- α-tellurium dioxide in P4<sub>1</sub>2<sub>1</sub>2, O and Te on each other's sites, charge: 0: DFT-r2SCAN energy to exchange two nearby atoms 6.19 eV
- tetragonal Bi<sub>2</sub>Cu<sub>2</sub>O<sub>2</sub>SeS in P4mm, Bi and Cu on each other's sites, charge: 0: DFT-r2SCAN energy to exchange two nearby atoms 2.92 eV
- Y2Cr2C3 in C2/m, Cr and Y on each other's sites, charge: 0: DFT-r2SCAN energy to exchange two nearby atoms 3.76 eV
- rhombohedral Ga<sub>4</sub>AlSb<sub>5</sub> in R3m, Al and Ga on each other's sites, charge: 0: r²SCAN+rVV10 energy to exchange two nearby atoms 0.01 eV
- aluminium cyclohexaphosphate (aluminum metaphosphate), O and P on each other's sites, charge: 0: DFT-r2SCAN (remark: ends as another defect, in which an exchanged atom lies far from the site that it was given) energy to exchange two nearby atoms 11.20 eV